Simulation summary

rhombohedral Ru2Pt3 intermetallic [R-3m]
functional: SevenNet-0 (machine-learned potential)
bulk elastic modulus: 249 GPa

Ba3Sc2Bi4 [C2/m]
functional: r2SCAN+rVV10
bulk elastic modulus: 27 GPa

triclinic Sm2Mn3Sb4S12 [P-1]
functional: DFT (r2SCAN)
bulk elastic modulus: 44 GPa

monoclinic GaAs3Sb4Se4Te8 [Pm]
functional: PET-OMAD-S+D3(BJ) (machine-learned potential)
bulk elastic modulus: 55 GPa

YBiSe2 [R-3m]
functional: r2SCAN+rVV10
bulk elastic modulus: 50 GPa

Sr2CuN2 [I4/mmm]
functional: DFT (r2SCAN)
bulk elastic modulus: 75 GPa

monoclinic NbFePt4 intermetallic [C2/m]
functional: DFT (r2SCAN)
bulk elastic modulus: 245 GPa

orthorhombic Li2GeO3 [Cmc21]
functional: hybrid DFT (HSE06)
bulk elastic modulus: 73 GPa

hexagonal rubidium molybdenum selenide RbMo3Se3 [P63/m]
functional: DFT (r2SCAN)
bulk elastic modulus: 33 GPa

monoclinic ordered MoSe0.5S1.5 [P21/m]
functional: r2SCAN+rVV10
bulk elastic modulus: 55 GPa

orthorhombic Sc6Cu5Al intermetallic [Cmmm]
functional: DFT (r2SCAN)
bulk elastic modulus: 92 GPa

hexagonal Hf2GeN [P63/mmc]
functional: SevenNet-0 (machine-learned potential)
bulk elastic modulus: 131 GPa

Rh2CuTi3 [Cmmm]
functional: DFT-PBEsol
bulk elastic modulus: 188 GPa

tetragonal GeSi5C6 [P-4m2]
functional: r2SCAN+rVV10
bulk elastic modulus: 223 GPa

monoclinic lanthanum nickel iridium oxide La2NiIrO6 [P21/c]
functional: r2SCAN+U
bulk elastic modulus: 172 GPa

hexagonal YMgAl intermetallic [P-62m]
functional: DFT (r2SCAN)
bulk elastic modulus: 60 GPa

Zr3Ni8Au [P3m1]
functional: DFT (r2SCAN)
bulk elastic modulus: 187 GPa

C8H7O2RbTe [P21/c]
functional: r2SCAN+rVV10
bulk elastic modulus: 13 GPa

BaCaPd2In4 [Amm2]
functional: DFT (r2SCAN)
bulk elastic modulus: 53 GPa

orthorhombic lithium iron bromide Li2FeBr4 [Cmmm]
functional: r2SCAN+U
bulk elastic modulus: 23 GPa

orthorhombic ytterbium indium sulfide YbIn2S4 [Cccm]
functional: DFT (r2SCAN)
bulk elastic modulus: 43 GPa

tetragonal lanthanum cobalt palladium arsenide LaCoPdAs2 [P4/nmm]
functional: DFT (r2SCAN)
bulk elastic modulus: 128 GPa

tetragonal Rh4Zn3Sn intermetallic [P4/mmm]
functional: DFT (r2SCAN)
bulk elastic modulus: 195 GPa

tetragonal La5Au2Zn intermetallic [I4/mcm]
functional: DFT (r2SCAN)
bulk elastic modulus: 40 GPa